Calculated properties

wurtzite ZnS
functional: PBE
volume of the conventional unit cell: 80.81 Å³
number of formula units Z: 2
volume per atom: 20.20 Å³

C4H12Cl2CuN20 in P4nc
functional: r2SCAN+rVV10
volume of the conventional unit cell: 767.5 Å³
number of atoms in the cell: 78

tetragonal Li$_5$PO in No. 123
functional: PBEsol
volume of the conventional unit cell (7 atoms): 76.72 Å³

monoclinic Ba$_4$Ag$_2$AsP in No. 10
functional: PET-MAD-S 1.6 (machine-learned potential)
volume of the conventional unit cell: 309.5 Å³
number of atoms in the cell: 8

Sn2Sb2Te2Se3 in Cm
functional: MACE-MPA-0 (machine-learned potential)
volume of the conventional unit cell: 570.5 Å³
number of formula units Z: 2
volume per atom: 31.69 Å³

trigonal Lu$_3$SeS$_2$ in No. 164
functional: r2SCAN+SOC
volume of the conventional unit cell: 120.8 Å³
number of formula units Z: 1
volume per atom: 20.14 Å³

MgCdTe2 in P3m1
functional: LDA
volume of the conventional unit cell: 260.3 Å³
number of formula units Z: 2

La2MnZnN in P4/mmm
functional: PET-OMat-S (machine-learned potential)
volume of the conventional unit cell (Z = 1): 102.3 Å³

AlB2-type ZrB$_2$
functional: SCAN
volume of the conventional unit cell: 30.75 Å³
number of atoms in the cell: 3

trigonal InNb$_3$Te$_2$I$_6$ in No. 156
functional: r2SCAN+rVV10
volume of the conventional unit cell: 439.6 Å³
number of formula units Z: 1

K2U3Te4O18 in P-1
functional: HSE06
volume of the conventional unit cell: 442.8 Å³
number of atoms in the cell: 27
volume per atom: 16.40 Å³

hexagonal AlSb in No. 187
functional: PBE
volume of the conventional unit cell (Z = 1): 45.91 Å³
volume per atom: 22.96 Å³

rhombohedral BaCaNI in No. 160
functional: r2SCAN
volume of the conventional unit cell (hexagonal axes, 12 atoms): 323.9 Å³
volume per atom: 26.99 Å³

zinc blende CdS in No. 216
functional: PET-OMAD-S (machine-learned potential)
volume of the conventional unit cell (Z = 4): 197.9 Å³

rhombohedral GeSi$_7$C$_8$ in No. 160
functional: r2SCAN
volume of the conventional unit cell (hexagonal axes): 510.7 Å³
number of atoms in the cell: 48

orthorhombic Mo$_2$Fe in No. 69
functional: EAM (force field)
volume of the conventional unit cell (12 atoms): 172.8 Å³

Ir2CoCuAl4 in C222
functional: PET-OMat-S (machine-learned potential)
volume of the conventional unit cell: 215.3 Å³
number of formula units Z: 2

cubic ZrRhSb in No. 216
functional: optPBE-vdW
volume of the conventional unit cell: 255.6 Å³
number of atoms in the cell: 12

rhombohedral Ta$_2$Nb$_2$SiC$_2$ in No. 160
functional: PBEsol
volume of the conventional unit cell (hexagonal axes, 21 atoms): 289.6 Å³

tetragonal InPS$_4$ in No. 82
functional: r2SCAN
volume of the conventional unit cell (12 atoms): 299.6 Å³

tetragonal Zr$_3$Ni$_2$Cu in No. 123
functional: SevenNet-0 (machine-learned potential)
volume of the conventional unit cell: 100.8 Å³
number of atoms in the cell: 6

monoclinic InGaNAs in No. 6
functional: PBEsol
volume of the conventional unit cell: 150.5 Å³
number of formula units Z: 2

rhombohedral TiZrTaSe$_6$ in No. 146
functional: r2SCAN+D3(BJ)
volume of the conventional unit cell (hexagonal axes, 27 atoms): 622.5 Å³
volume per atom: 23.06 Å³

Ba2ZnSbO6 in Fm-3m
functional: r2SCAN+D3(BJ)
volume of the conventional unit cell (40 atoms): 542.7 Å³
volume per atom: 13.57 Å³